{"formula": "NiRu3Ga4", "sg": "Pmmm", "xc": "r²SCAN", "volume-normalized absorption cross section of a small nanosphere in water (400–700 nm) [μm²/μm³]": 17, "volume-normalized absorption cross section of a small nanosphere in water (700–1350 nm) [μm²/μm³]": 8.0}